Calculated properties

According to r2SCAN with HSE06 band edges, Mg on Ga's site in Ca3Ga2P4 [C2/c] (in the growth that favours it most) has an E_f(q = +1, EF = E_VBM) of 1.69 eV, an E_f(q = 0, EF = E_VBM) of 0.93 eV and an E_f(q = -1, EF = E_VBM) of 0.94 eV.
According to r²SCAN, Rb2Zn5P4 [Cmcm, #63] has a me* of 0.24 m_e.
At the HSE level, C24H16N2 [Cm, #8] shows a calculated Eg (direct) of 3.73 eV and a calculated Eg^SOC of 3.71 eV.
At the rev-vdW-DF2 level, InAs [P-6m2, #187] shows an enthalpy of formation of 0.26 eV per atom. In experiments on InAs (F-43m), the formation enthalpy is -58.6 kJ/mol (298 K).
According to vdW-DF-cx, Ta6GaPt [Pm-3] (remark: doubtful: it includes the strain energy of another functional's geometry) has an enthalpy of formation of -0.25 eV per atom.
According to r²SCAN, Zr3In3Al2 [P-62m, #189] has an interband ε2 at 0.5 eV of 35, an interband ε2 at 0.75 eV of 29, an interband ε2 at 1 eV of 35, an interband ε2 at 1.25 eV of 27, an interband ε2 at 1.5 eV of 24 and an interband ε2 at 2 eV of 20.
According to HSE, BaSnOTe [Pnma] has a calculated Eg (direct) of 1.53 eV, a calculated Eg^SOC of 1.44 eV and a calculated direct band gap with SOC of 1.44 eV.
According to r²SCAN, ZrRh2Zn [P4/mmm] has an unscreened free-carrier plasma energy ħω_p of 3.06 eV, a smallest eigenvalue of the unscreened plasma frequency tensor of 2.77 eV, a lowest plasmon frequency of 12.46 eV, a solar absorptivity of the opaque material of 46 %, a visible light transmittance of a 10 nm film of 24 % and a spectral extent of optical hyperbolicity of 0.00 eV.
At the r²SCAN level, Pd3Pt2Au3 [Immm, #71] shows a calculated Eg^SOC of 0.00 eV.
At the r²SCAN level, MgAl6O10 [Cm] shows an E_hull of 38 meV per atom, an atomization energy per atom of 6.29 eV per atom and a D_calc of 3.63 g cm⁻³.
According to HSE06+SOC, p-type carriers in ZnMoTeO6 [P21212, #18] has an absolute Seebeck coefficient S(T = 900 K) at doping level N = 1e+18 cm⁻³ of 845 μV/K, an absolute Seebeck coefficient S(T = 900 K) at doping level N = 1e+19 cm⁻³ of 646 μV/K, an absolute Seebeck coefficient S(T = 900 K) at doping level N = 1e+20 cm⁻³ of 448 μV/K and an absolute Seebeck coefficient S(T = 900 K) at doping level N = 1e+21 cm⁻³ of 248 μV/K.
At the r2SCAN+rVV10 with HSE06 band edges level, Te on As's site in CdAs2 [I4122] (in the growth that favours it most) (remark: further charges may be stable) shows an E_f(q = +1, EF = E_VBM) of 0.22 eV and an E_f(q = 0, EF = E_VBM) of 1.14 eV.
At the r²SCAN level, MoNi9As2 [P4/mmm, #123] (+3.6% biaxial strain in the (110) plane, other dimensions held) shows a calculated energy gap of 0.00 eV.
At the r2SCAN with HSE06 band edges level, a B_C center in Cs2PtC2 [P-3m1, #164] (remark: further charges may be stable) shows a zero-phonon line for hole capture in charge state -1 of 1.01 eV, a reorganisation energy λ for hole capture by a centre of charge -1 of 0.20 eV, an emission peak energy for radiative hole capture in charge state -1 of 0.82 eV and a 300 K emission peak width (FWHM) for capture of a VBM hole by the -1 charge state of 0.24 eV.
According to r²SCAN, amorphous Mo27Pd14Ti59 (remark: a learned potential made the glass; this method failed its lab check) has a thermal conductivity at room temperature of 5.43 W/(m K), a κe at room temperature of 4.71 W/(m K) and a lattice component of the thermal conductivity at room temperature of 0.72 W/(m K).
At the r²SCAN level, Ca4PtBi [C2/c, #15] shows a Ca 3d partial density of states at the Fermi level per eV per Ca atom of 0.46, a Pt 5d partial density of states at the Fermi level per eV per Pt atom of 0.12, a Bi 6s partial density of states at the Fermi level per eV per Bi atom of 0.015 and a Bi 6p partial density of states at the Fermi level per eV per Bi atom of 0.24.